Simulation summary

Task: estimate the r2SCAN meta-GGA result for tetragonal PtPd4Ca5 (P4/mmm).
Answer: bare plasma frequency ωpl 3.99 eV, Fermi velocity vF (rms) 6.96 ×10⁵ m/s, bulk resistivity × electron mean free path 22.9 ×10⁻¹⁶ Ω m², plasma frequency along the direction where it is lowest 3.66 eV, Drude plasma energy (maximum over directions) 4.59 eV and electrical resistivity times electron mean free path (ρ·λ) for transport along the best axis 20.2 ×10⁻¹⁶ Ω m²

Q: What does r2SCAN+rVV10 and HSE06 give for triclinic NpH3CPO5 (P-1)?
A: The frequency of the strongest IR mode is 1083 cm-1, the maximum IR mode intensity is 1780 km/mol, the sum of IR intensities is 5903 km/mol and the highest infrared-active longitudinal optical mode frequency is 3143 cm-1.

Q: What does HSE06 hybrid DFT give for N on O's site next to P on Si's site in alpha-quartz SiO2 (P3221)?
A: The trap level Et − Ev (+/0) is 1.65 eV and the trap depth Ec − Et (+/0) is 6.14 eV.

Q: What does r2SCAN meta-GGA give for BaPt6B3 (P1)?
A: The interband contribution to ε2 at 0.5 eV is 45, the interband contribution to ε2 at 0.75 eV is 33, the interband contribution to ε2 at 1 eV is 31, the interband contribution to ε2 at 1.25 eV is 27, the interband contribution to ε2 at 1.5 eV is 24 and the interband contribution to ε2 at 2 eV is 18.

Task: estimate the SevenNet-0 (machine-learned potential) result for tetragonal MgCa4La (P4/mmm).
Answer: formation energy from the elements 0.00 eV/atom

Task: estimate the HSE06 hybrid DFT result for migration of the Mg interstitial in hexagonal aluminum nitride (AlN) (P63mc) (wurtzite, q=+2).
Answer: (0 0 1) in-plane migration barrier 1.84 eV

Task: estimate the r2SCAN meta-GGA result for monoclinic SnPtMg4 (C2/c).
Answer: 450 nm reflectance 65 %, 550 nm reflectance 64 %, 633 nm reflectance 65 % and 650 nm reflectance 65 %

Task: estimate the r2SCAN meta-GGA result for the (201) tetragonal MnW2B2 surface (P4/mbm) (outermost layer B, subsurface W).
Answer: mean tensile surface stress (τ11 + τ22)/2 3.8 N/m

Q: What does r2SCAN meta-GGA give for MnPt4Zn3 (I4/mmm)?
A: The formation energy from the elements is -0.66 eV/atom.

Task: estimate the r2SCAN+U result for orthorhombic NiTl2O4 (Ima2).
Answer: zz component of the Ni electric-field-gradient tensor in its principal axis system -4.86 ×10²¹ V/m², Ni quadrupolar asymmetry parameter ηQ 0.05, Ni NQCC (absolute value) 19.0 MHz and highest-frequency Ni NQR line 9.53 MHz

Q: What does r2SCAN meta-GGA give for NaAuUS3 (Cmcm)?
A: The distance to the convex hull is 52 meV/atom, the E_coh is 4.43 eV/atom, the crystal density is 6.37 g/cm^3 and the SOC-corrected formation energy is -1.283 eV/atom.

Task: estimate the r2SCAN+U result for tetragonal V2Ba3O7 (I4/mmm).
Answer: electron density-of-states effective mass 10 m_0, effective conduction band density of states (300 K) 8.4e+20 per cm³, spacing of the two lowest conduction bands in the spin channel of the CBM 0.00 eV, hole mass 2.9 m_0, density-of-states mass md* for holes 4.3 m_0 and VB effective density of states at 300 K 2.2e+20 per cm³

Q: What does r2SCAN meta-GGA give for monoclinic ScAc2TmS6 (P21/c) (remark: 4f levels left out)?
A: The distance to the convex hull is 0.0 meV/atom, the crystal density is 5.75 g/cm^3 and the SOC-corrected formation energy is -2.453 eV/atom.

Task: estimate the r2SCAN meta-GGA result for hexagonal InPdYb (P-62m).
Answer: density of states at the Fermi level with spin-orbit coupling 1.79 per eV per atom

Q: What does PBEsol+DMFT give for rhombohedral ZnMnSc6N2 (R32)?
A: The calculated energy band gap is 0.00 eV.

Task: estimate the r2SCAN meta-GGA result for CaPd5In7 (Imm2).
Answer: atomic volume 19.9 Å³ per atom

Q: What does r2SCAN meta-GGA give for Ti4PtZn (Cmmm)?
A: The formation energy from the elements is -0.48 eV/atom.

Task: estimate the r2SCAN meta-GGA result for tetragonal Ga2Ir2BaB (P4/mmm).
Answer: bulk modulus K 94 GPa

Q: What does r2SCAN meta-GGA give for tetragonal Ni10HoSi2 (P4/nmm)?
A: The dNN(Ni–Si) is 2.29 Å, the distance between nearest nickel atoms is 2.37 Å and the dNN(Ho–Ni) is 2.86 Å.

Task: estimate the r2SCAN meta-GGA result for tetragonal IrMo4Ta5 (P4/mmm).
Answer: avg. Bader charge (Ta) 0.76 e, avg. Bader charge (Mo) -0.56 e and avg. Bader charge (Ir) -1.58 e

Q: What does r2SCAN+rVV10 shifted to the HSE06 gap give for tetragonal TaTlRb2S4 (I-4)?
A: The refractive index in the long-wavelength limit is 2.14, the ε_inf is 4.57, the RI at 589 nm is 2.29, the long-wavelength Δn is 0.132, the birefringence Δn at 589 nm is 0.152 and the optical absorption edge at 1 μm⁻¹ (direct transitions only) is 2.78 eV.

Q: What does r2SCAN+rVV10 give for monoclinic tantalum triselenide (TaSe3) (P21/m)?
A: The one-dimensional rms displacement of Ta atoms at 0 K is 0.029 Å and the one-dimensional rms displacement of Se atoms at 0 K is 0.039 Å.

Task: estimate the r2SCAN meta-GGA result for the (100) surface of Fe13Ge2 (C2/m).
Answer: work function 4.06 eV

Task: estimate the r2SCAN+rVV10 shifted to the HSE06 gap result for monoclinic SiH2Br6 (C2/c).
Answer: optical absorption edge at 1 μm⁻¹ (direct transitions only) 5.44 eV, calculated excess of the optical onset over the energy gap 0.15 eV, optical absorption edge at 10 μm⁻¹ (direct transitions only) 5.71 eV, direct absorption coefficient at 589 nm 0.00 per μm and photovoltaic efficiency limit of a 0.5 μm film from direct optical transitions 0.0 %